Simulation summary

[DFT-r2SCAN] La₄Fe₃O₁₂ (lanthanum iron oxide) [P1̄, no. 2]: unit cell volume = 238.1 Å³, number of formula units Z = 1, volume per atom = 12.53 Å³
[DFT-PBE] Re₂Al intermetallic [I4/mmm, no. 139]: unit cell volume (6 atoms) = 86.76 Å³
[DFT-PBEsol] In4AlSbPAs5 [Cm]: conventional cell volume (Z = 2) = 658.4 Å³
[HSE12s] Sr4ZnTl [P4/mmm]: volume of the unit cell (6 atoms) = 243.3 Å³, volume per atom = 40.54 Å³
[r2SCAN+rVV10] PdIBr [P2₁/c, no. 14]: cell volume V = 345.4 Å³, number of atoms in the cell = 12
[SevenNet-0 (machine-learned potential)] Hf₂Sn₂S₇Se [Cm, no. 8]: unit cell volume = 579.6 Å³, number of atoms in the cell = 24
[DFT-PBEsol] VRuIrPt intermetallic [Pmmm, no. 47]: unit cell volume (Z = 1) = 54.73 Å³, volume per atom = 13.68 Å³
[DFT-PBEsol] Sr2CaWO6 [C2/m]: cell volume = 273.7 Å³, number of formula units Z = 2
[DFT-r2SCAN] ClF3 [P21/c]: volume of the unit cell (Z = 4) = 244.0 Å³, volume per atom = 15.25 Å³
[DFT-PBEsol] Sc₂GaN₃ (scandium gallium nitride) [Immm, no. 71]: cell volume V (Z = 2) = 127.6 Å³
[DFT-PBEsol] Ta₄Nb₄Mo intermetallic [I4/mmm, no. 139]: volume of the conventional unit cell (Z = 2) = 311.0 Å³
[BEEF-vdW] SrAgNiZn [R3m]: unit cell volume (hexagonal axes) = 277.1 Å³, number of formula units Z = 3, volume per atom = 23.09 Å³
[DFT (LDA)] Sc2O2S [Immm]: cell volume (Z = 2) = 149.5 Å³
[MACE-MPA-0 (machine-learned potential)] Si₂CGe [P3m1, no. 156] (remark: doubtful: it relaxed to a cell whose proportions differ from the given one's by over 8%): unit-cell volume = 58.62 Å³, number of atoms in the cell = 4
[TPSS] Ag₃SO₄F [P4̄3m, no. 215]: volume of the unit cell (9 atoms) = 127.1 Å³
[DFT-r2SCAN] Ba2LaMg9 [R-3m]: unit cell volume (hexagonal axes) = 1082 Å³, number of atoms in the cell = 36